First-principles data

| Crystal | Symmetry | Functional | Result |
|---|---|---|---|
| Rh₆RuTe₈ | P3̄m1, no. 164 | r2SCAN+rVV10 | conventional cell volume (Z = 1) 311.4 Å³ |
| YAl₃Si₂O₁₀ | Pnn2, no. 34 | DFT-r2SCAN | conventional cell volume 385.8 Å³; number of formula units Z 2 |